First-principles data

| Formula | Space group | Case | Theory | Calculated band gap once filled with Li [eV] |
|---|---|---|---|---|
| VInO4 | Cmcm | element: Li | r²SCAN+U | 1.40 |
| TiCrO4 | Pmn21 | element: Li | r²SCAN+U | 0.26 |